First-principles data

1. Tl2AgYBr6 in P2_1/c: r2SCAN+rVV10 energy above the convex hull 21 meV atom⁻¹, E_coh 3.45 eV atom⁻¹, density ρ 5.74 g/cm³, formation energy E_f calculated with spin–orbit coupling (SOC) -1.296 eV atom⁻¹
2. RbPbLaCl6 in P-31c: r2SCAN+rVV10 energy above the convex hull 94 meV atom⁻¹, E_coh 3.98 eV atom⁻¹, density ρ 3.38 g/cm³, formation energy E_f calculated with spin–orbit coupling (SOC) -2.167 eV atom⁻¹
3. Ga2AlSb3 in I-4m2: r2SCAN+rVV10 energy above the convex hull 3 meV atom⁻¹, E_coh 3.25 eV atom⁻¹, density ρ 5.13 g/cm³, formation energy E_f calculated with spin–orbit coupling (SOC) -0.212 eV atom⁻¹
4. ordered Rb0.5K1.5MgSn in Pm: r²SCAN energy above the convex hull 3 meV atom⁻¹, E_coh 1.90 eV atom⁻¹, density ρ 2.52 g/cm³, formation energy E_f calculated with spin–orbit coupling (SOC) -0.242 eV atom⁻¹
5. YBCO6.5 in Fmmm: r²SCAN energy above the convex hull 7 meV atom⁻¹, E_coh 5.16 eV atom⁻¹, density ρ 6.21 g/cm³
6. Ba2BiCu3O6 in P4/mmm: r2SCAN+U energy above the convex hull 38 meV atom⁻¹, density ρ 7.05 g/cm³, formation energy E_f calculated with spin–orbit coupling (SOC) -1.585 eV atom⁻¹
7. digallium pentatelluride in I4/m: r2SCAN+rVV10 energy above the convex hull 0.0 meV atom⁻¹, E_coh 2.94 eV atom⁻¹, density ρ 5.87 g/cm³, formation energy E_f calculated with spin–orbit coupling (SOC) -0.282 eV atom⁻¹ [measured: density = 5.85 g/cm³ (tetragonal, single crystal, directly measured density)]
8. La5MgRe3O16 in P-1: r²SCAN energy above the convex hull 9 meV atom⁻¹, E_coh 6.50 eV atom⁻¹, density ρ 7.91 g/cm³, formation energy E_f calculated with spin–orbit coupling (SOC) -2.919 eV atom⁻¹
9. Ac2OTe2 in Ibam: r2SCAN+rVV10 energy above the convex hull 21 meV atom⁻¹, E_coh 5.71 eV atom⁻¹, density ρ 7.84 g/cm³, formation energy E_f calculated with spin–orbit coupling (SOC) -2.593 eV atom⁻¹
10. Cs2LiSbBr6 in Fm-3m: r2SCAN+rVV10 energy above the convex hull 8 meV atom⁻¹, E_coh 2.98 eV atom⁻¹, density ρ 4.38 g/cm³, formation energy E_f calculated with spin–orbit coupling (SOC) -1.483 eV atom⁻¹
11. MnFe7(PO4)8 in Pm: r2SCAN+U energy above the convex hull 5 meV atom⁻¹, density ρ 3.64 g/cm³
12. RbNb(AsO4)2 in C2/m: r²SCAN energy above the convex hull 0.0 meV atom⁻¹, E_coh 4.90 eV atom⁻¹, density ρ 3.75 g/cm³
13. LuMg2MnH8 in P-3m1: r²SCAN energy above the convex hull 37 meV atom⁻¹, E_coh 2.84 eV atom⁻¹, density ρ 4.84 g/cm³
14. C8H2Mn2O6 in R-3: r2SCAN+rVV10 energy above the convex hull 270 meV atom⁻¹, E_coh 5.79 eV atom⁻¹, density ρ 1.09 g/cm³
15. Y2Co3Ge4 in Cmce: r²SCAN energy above the convex hull 109 meV atom⁻¹, E_coh 4.69 eV atom⁻¹, density ρ 7.47 g/cm³
16. Ba2BeAs2 in Ibam: r2SCAN+rVV10 energy above the convex hull 0.0 meV atom⁻¹, E_coh 4.00 eV atom⁻¹, density ρ 5.07 g/cm³
17. α-sodium disilicate: r²SCAN energy above the convex hull 0.0 meV atom⁻¹, E_coh 5.58 eV atom⁻¹, density ρ 2.51 g/cm³ [measured: density = 2.47 g/cm³ (high-temperature form)]
18. UBr2F in R3m: r2SCAN+rVV10 energy above the convex hull 0.0 meV atom⁻¹, E_coh 4.99 eV atom⁻¹, density ρ 6.59 g/cm³, formation energy E_f calculated with spin–orbit coupling (SOC) -2.480 eV atom⁻¹
19. perovskite potassium copper fluoride in I4/mcm: r2SCAN+U energy above the convex hull 0.0 meV atom⁻¹, density ρ 3.98 g/cm³
20. LiCa2PuO6 in P2_1/c: r²SCAN energy above the convex hull 0.0 meV atom⁻¹, E_coh 5.42 eV atom⁻¹, density ρ 5.65 g/cm³, formation energy E_f calculated with spin–orbit coupling (SOC) -2.886 eV atom⁻¹
21. K3AuH4 in Pmmn: r²SCAN energy above the convex hull 29 meV atom⁻¹, E_coh 2.18 eV atom⁻¹, density ρ 3.58 g/cm³, formation energy E_f calculated with spin–orbit coupling (SOC) -0.277 eV atom⁻¹
22. KPI3 in P-1: r2SCAN+rVV10 energy above the convex hull 43 meV atom⁻¹, E_coh 2.44 eV atom⁻¹, density ρ 3.74 g/cm³, formation energy E_f calculated with spin–orbit coupling (SOC) -0.665 eV atom⁻¹
23. Sr2ScUO6 in P2_1/c: r2SCAN+U energy above the convex hull 0.0 meV atom⁻¹, density ρ 6.41 g/cm³
24. Mg3NF3 in Pm-3m: r²SCAN energy above the convex hull 0.0 meV atom⁻¹, E_coh 4.61 eV atom⁻¹, density ρ 3.21 g/cm³ [measured: density = 3.18 g/cm³ (cubic, X-ray density, powder X-ray diffraction)]
25. CuNiO2 in C2/m: r2SCAN+U energy above the convex hull 31 meV atom⁻¹, density ρ 6.65 g/cm³
26. BaPbHgCl6 in P-31c: r2SCAN+rVV10 energy above the convex hull 91 meV atom⁻¹, E_coh 3.24 eV atom⁻¹, density ρ 4.39 g/cm³, formation energy E_f calculated with spin–orbit coupling (SOC) -1.649 eV atom⁻¹
27. NH4LuCl4 in C2/c: r2SCAN+rVV10 energy above the convex hull 5 meV atom⁻¹, E_coh 3.86 eV atom⁻¹, density ρ 3.12 g/cm³
28. Cs2GaNpCl6 in Fm-3m: r2SCAN+rVV10 energy above the convex hull 110 meV atom⁻¹, E_coh 3.82 eV atom⁻¹, density ρ 3.79 g/cm³, formation energy E_f calculated with spin–orbit coupling (SOC) -2.066 eV atom⁻¹
29. MgFe2O5 in Cmcm: r2SCAN+U energy above the convex hull 156 meV atom⁻¹, density ρ 4.07 g/cm³
30. Li4UO5 in I4/m: r²SCAN energy above the convex hull 0.0 meV atom⁻¹, E_coh 5.31 eV atom⁻¹, density ρ 5.78 g/cm³, formation energy E_f calculated with spin–orbit coupling (SOC) -2.736 eV atom⁻¹ [measured: formation enthalpy = -2639.4 kJ/mol (298.15 K, solution calorimetry)]
31. FePTe in P2_1/c: r²SCAN energy above the convex hull 74 meV atom⁻¹, E_coh 3.67 eV atom⁻¹, density ρ 7.16 g/cm³, formation energy E_f calculated with spin–orbit coupling (SOC) -0.221 eV atom⁻¹
32. CsTmZnS3 in Cmcm: r2SCAN+rVV10 (remark: 4f levels left out) energy above the convex hull 0.0 meV atom⁻¹, density ρ 4.93 g/cm³